DFT results

compound	space group	theory	result
Nb6SiC3	P21/m	DFT (r2SCAN)	unit cell volume 275.2 Å³; number of atoms in the cell 20
zinc-blende MgSe	-	r²SCAN+D3(BJ)	unit cell volume 207.2 Å³; number of formula units Z 4